Computed values

## Mg2RuIrSn4 (#38)
r2SCAN meta-GGA results
bulk modulus B0: 102 GPa

## Ni3Ge2 (#187)
DFT (PBEsol) results
bulk modulus B0: 179 GPa

## Ti4CoHg (#123)
MACE-MPA-0 (machine-learned potential) results
bulk modulus B0: 128 GPa

## Mg5Ru (C2/m)
r2SCAN meta-GGA results
bulk modulus B0: 53 GPa